First-principles data

According to r2SCAN, Ba2Zn15In2 (R-3m) has an imaginary dielectric function ε2 (interband only) at 0.5 eV of 94, an imaginary dielectric function ε2 (interband only) at 0.75 eV of 81, an imaginary dielectric function ε2 (interband only) at 1 eV of 70, an imaginary dielectric function ε2 (interband only) at 1.25 eV of 60, an imaginary dielectric function ε2 (interband only) at 1.5 eV of 56 and an imaginary dielectric function ε2 (interband only) at 2 eV of 38.

According to HSE06, N on O's site in AgCuO2 (C2/m) has a (+/0) donor level above the valence band of 0.06 eV, a (+/0) donor level below the conduction band of 0.82 eV, a (0/-) acceptor level above the valence band of 0.26 eV and a (0/-) acceptor level below the conduction band of 0.63 eV.

According to r2SCAN, monoclinic InSbF₆ (C2/m, #12) (strained +0.75% in shear between [100] and [010]) has a mean NN distance of 2.097 angstrom, a minimum first-shell distance around Sb of 2.190 angstrom and a longest Sb bond length in the first coordination shell of 2.198 angstrom.

At the r2SCAN+D3(BJ) level, monoclinic SnPtS₂TeSe (C2/m, #12) (uniaxial strain ∥ [010]: -1.2%) (remark: without LO-TO splitting) shows a highest-frequency Γ mode without LO–TO splitting of 313 cm⁻¹.

According to AM05, Li replacing Hg in trigonal HgZn₂S₂Se (P3m1, #156) (on 1 of 4 sublattice sites) has a computed max. energy gap near EF of 1.076 eV and a computed energy separation between the highest filled and lowest empty states of 0.000 eV.

At the r2SCAN with HSE06 band edges level, P replacing S in wurtzite zinc sulfide (P6₃mc, #186) shows a number of unpaired electrons (q = +2) of 1, a number of unpaired electrons (q = +1) of 0.00, a number of unpaired electrons (q = 0) of 1 and a number of unpaired electrons (q = -1) of 0.00.

At the r2SCAN+rVV10 level, monoclinic CsRbReS₄ (P2₁/m, #11) shows a ρλ product along the least favorable axis of 210 ×10⁻¹⁶ Ω m² and a transport spin polarisation of 100 %.

At the r2SCAN level, InVSe3 (P21/m) shows an energy offset ΔE to the next same-spin valence band of 0.28 eV.

At the HSE06 level, monoclinic Mn₃O₅F (P2/m, #10) shows a computed single-spin-channel band gap of 3.50 eV.

At the HSE06 level, monoclinic Fe₁₃Si₂ (C2/m, #12) (remark: doubtful: it includes the strain energy of another functional's geometry) shows a heat of formation of -0.02 eV per atom.

According to r2SCAN, tetragonal Zr₄FePt (I422, #97) has an average spin moment per Fe atom including induced moments of 2.21 μ_B.

According to rev-vdW-DF2, hexagonal Re₃Se₂Te₄ (P-6m2, #187) has an electronic density of states near the Fermi level (within about 0.2 eV) of 0.998 states/eV per atom, a spin polarization near EF of 12.42 % and a largest on-site spin moment of 0.450 μ_B.